First-principles data

tetragonal BeCu2GeS4 (space group I-4); r²SCAN; cell volume V: 274.1 Å³; number of formula units Z: 2
hexagonal MoTaS4 (space group P-6m2); rev-vdW-DF2; cell volume V: 111.6 Å³; number of atoms in the cell: 6; volume per atom: 18.60 Å³
AlBAs2 (space group P3m1); r²SCAN; cell volume V: 218.6 Å³; number of atoms in the cell: 12
monoclinic Ta8Ag2O21 (space group C2/m); r²SCAN; cell volume V (Z = 2): 703.1 Å³